DFT results

tetragonal Zn₈Zr (I4/mmm) was studied in r2SCAN (remark: elastically unstable), where its stiffness matrix element C11 equals 76.6 GPa, its stiffness matrix element C12 equals 144 GPa, its stiffness matrix element C13 equals 74.5 GPa, its stiffness matrix element C33 equals 153 GPa, its stiffness matrix element C44 equals 52.3 GPa and its stiffness matrix element C66 equals 37.7 GPa.

Within r2SCAN, orthorhombic PtIrMoV (Pmmm) is found to have a stiffness matrix element C11 of 440 GPa, a stiffness matrix element C12 of 261 GPa, a stiffness matrix element C13 of 197 GPa, a stiffness matrix element C22 of 438 GPa, a stiffness matrix element C23 of 194 GPa and a stiffness matrix element C33 of 511 GPa.

rhombohedral MgCsAsO₄ (R-3) was studied in r2SCAN, where its stiffness matrix element C15 equals 1.9 GPa.

Within r2SCAN, Mo3Pt2N (P4132) is found to have a stiffness matrix element C11 of 498 GPa, a stiffness matrix element C12 of 229 GPa and a stiffness matrix element C44 of 145 GPa.

monoclinic CuPS₃ (C2/m) was studied in r2SCAN (remark: elastically unstable), where its stiffness matrix element C11 equals 52.2 GPa, its stiffness matrix element C12 equals 19.4 GPa, its stiffness matrix element C13 equals 11.1 GPa, its stiffness matrix element C22 equals 48.1 GPa, its stiffness matrix element C23 equals 5.8 GPa and its stiffness matrix element C33 equals 24.3 GPa.

Within r2SCAN, monoclinic NbAlSr₄O₈ (P2₁/c) is found to have a stiffness matrix element C44 of 52.1 GPa, a stiffness matrix element C55 of 53.2 GPa, a stiffness matrix element C66 of 50.6 GPa, a stiffness matrix element C15 of -1.7 GPa, a stiffness matrix element C25 of -6.1 GPa and a stiffness matrix element C35 of -1.0 GPa.

orthorhombic Al₂AgMgBa (Imm2) was studied in r2SCAN, where its stiffness matrix element C11 equals 95.7 GPa, its stiffness matrix element C12 equals 14.8 GPa, its stiffness matrix element C13 equals 38.0 GPa, its stiffness matrix element C22 equals 93.7 GPa, its stiffness matrix element C23 equals 33.3 GPa and its stiffness matrix element C33 equals 70.7 GPa.

orthorhombic BeZnSe₂ (Pmc2₁) was studied in r2SCAN, where its stiffness matrix element C11 equals 125 GPa, its stiffness matrix element C12 equals 47.9 GPa, its stiffness matrix element C13 equals 33.4 GPa, its stiffness matrix element C22 equals 131 GPa, its stiffness matrix element C23 equals 36.2 GPa and its stiffness matrix element C33 equals 154 GPa.

Within r2SCAN, PdAu2Al6 (Immm) is found to have a stiffness matrix element C11 of 180 GPa, a stiffness matrix element C12 of 97.2 GPa, a stiffness matrix element C13 of 76.9 GPa, a stiffness matrix element C22 of 161 GPa, a stiffness matrix element C23 of 97.4 GPa and a stiffness matrix element C33 of 180 GPa.

Within r2SCAN, hexagonal Al₃CuZr₃Ge₂ (P-62m) is found to have a stiffness matrix element C11 of 210 GPa, a stiffness matrix element C12 of 96.4 GPa, a stiffness matrix element C13 of 83.7 GPa, a stiffness matrix element C33 of 217 GPa and a stiffness matrix element C44 of 100 GPa.

Within r2SCAN, orthorhombic InPtMgCa (Cmc2₁) is found to have a stiffness matrix element C11 of 89.8 GPa, a stiffness matrix element C12 of 46.7 GPa, a stiffness matrix element C13 of 61.5 GPa, a stiffness matrix element C22 of 89.6 GPa, a stiffness matrix element C23 of 42.0 GPa and a stiffness matrix element C33 of 96.9 GPa.

tetragonal iron palladium (FePd) (P4/nmm) was studied in r2SCAN, where its stiffness matrix element C11 equals 209 GPa, its stiffness matrix element C12 equals 145 GPa, its stiffness matrix element C13 equals 160 GPa, its stiffness matrix element C33 equals 195 GPa, its stiffness matrix element C44 equals 93.7 GPa and its stiffness matrix element C66 equals 67.3 GPa.

Within r2SCAN, VIr (Cmcm) is found to have a stiffness matrix element C44 of 180 GPa, a stiffness matrix element C55 of 139 GPa and a stiffness matrix element C66 of 170 GPa.

triclinic C₆H₆KLiO₇ (P-1) was studied in r²SCAN+rVV10, where its stiffness matrix element C44 equals 18.4 GPa, its stiffness matrix element C55 equals 6.7 GPa, its stiffness matrix element C66 equals 34.9 GPa, its stiffness matrix element C14 equals -4.3 GPa, its stiffness matrix element C15 equals 0.4 GPa and its stiffness matrix element C16 equals -34.3 GPa.

Within r2SCAN, orthorhombic Al₂Sr₃Ge₃ (Cmcm) is found to have a stiffness matrix element C11 of 73.6 GPa, a stiffness matrix element C12 of 36.7 GPa, a stiffness matrix element C13 of 19.9 GPa, a stiffness matrix element C22 of 49.7 GPa, a stiffness matrix element C23 of 17.8 GPa and a stiffness matrix element C33 of 121 GPa.

Within r2SCAN, tetragonal Bi₂DyO₄I (P4/mmm) is found to have a stiffness matrix element C11 of 169 GPa, a stiffness matrix element C12 of 83.7 GPa, a stiffness matrix element C13 of 33.6 GPa, a stiffness matrix element C33 of 84.9 GPa, a stiffness matrix element C44 of 28.2 GPa and a stiffness matrix element C66 of 82.5 GPa.